We ran r2SCAN with HSE06 band edges on Li on Cd's site in AgCd2AlO4 in I-42m (in equilibrium with the phases into which the crystal would decompose) (remark: further charges may be stable) and found that its formation energy with the Fermi level at midgap is 1.59 eV. We ran DFT (r2SCAN) on orthorhombic CrFe3Al2 in Cmmm, No. 65 and found that its bulk modulus B is 138 GPa. We ran hybrid DFT (HSE06) on trigonal Rh2Pd(0001) in P-3m1, No. 164 (13.2 Å film) (remark: doubtful: it includes the strain energy of another functional's geometry) and found that its surface energy γ is 2.47 J/m². When rhombohedral K5AuP2 in R-3m, No. 166 is calculated with PET-OMat-S (machine-learned potential), the bulk modulus B is 20 GPa. When MgSc2N in P63/mmc (+3% biaxial strain in the (0001) plane) is calculated with DFT (r2SCAN), the out-of-plane strain ε⊥ for the (0001) orientation is -0.983 %. We ran DFT (r2SCAN) on tetragonal Fe5Pt4Au in P4/mmm, No. 123 and found that its density of electronic states at εF is 0.63 per eV per atom. We ran DFT (r2SCAN) on monoclinic Ti3Ni2Si4 in C2/m, No. 12 and found that its volume-specific absorption cross-section σ_abs/V of a small sphere in H₂O (400–700 nm) is 14 μm²/μm³ and its volume-specific absorption cross-section σ_abs/V of a small sphere in H₂O (700–1350 nm) is 5.3 μm²/μm³. We ran HSE06 with spin–orbit coupling on monoclinic Bi2Se3 in C2/m, No. 12 and found that its undoped electrical conductivity over relaxation time at 300 K is 3.7e-05 ×10¹⁸ per Ω m s, its undoped electrical conductivity over relaxation time at 600 K is 0.026 ×10¹⁸ per Ω m s and its undoped electrical conductivity over relaxation time at 900 K is 0.29 ×10¹⁸ per Ω m s. We ran DFT (r2SCAN) on quaternary Heusler CrFeCoGa in F-43m, No. 216 and found that its CIE 1976 lightness is 82, its CIE a* is -6, its CIE b* is 13 and its colour coordinate C* (CIELAB) is 15. We ran r2SCAN with spin–orbit coupling on orthorhombic RuBr3 in Pmmn, No. 59 (remark: The undoped crystal's own electrons and holes change the coefficient by 10 μV/K or more up to 10²⁰ per cm³ at 300 K, up to 10²¹ at 600 K and up to 10²¹ at 900 K, and the second set's often at heavier doping and lower temperature too. Those values, of which some even have their sign reversed, hang on the gap, and on giving electrons and holes the same relaxation time. r2SCAN usually makes a gap too narrow. HSE06 gives these bands a gap of 1.11 eV; The holes are so heavy that they may hop rather than move in bands, which the calculation assumes) and found that its undoped Seebeck coefficient at 300 K in the density-of-states scattering model is -316 μV K⁻¹, its undoped Seebeck coefficient at 600 K in the density-of-states scattering model is -192 μV K⁻¹ and its undoped Seebeck coefficient at 900 K in the density-of-states scattering model is -157 μV K⁻¹. We ran r2SCAN+rVV10 shifted to the HSE06 gap on monoclinic K3Sc2UTe6 in C2/m, No. 12 and found that its n(0) is 2.60, its optical permittivity ε_opt is 6.77, its refractive index at a wavelength of 589 nm is 2.60, its Δn (long-wavelength limit) is 0.324, its refractive-index anisotropy at 589 nm is 0.206 and its direct optical absorption onset E_onset at 1 μm⁻¹ is 1.32 eV. We ran r2SCAN+rVV10 on monoclinic C7H10F6O3 in P2_1, No. 4 and found that its elastic constant C11 is 20.9 GPa, its elastic constant C12 is 4.8 GPa, its elastic constant C13 is 7.2 GPa, its elastic constant C22 is 17.2 GPa, its elastic constant C23 is 15.8 GPa and its elastic constant C33 is 29.4 GPa.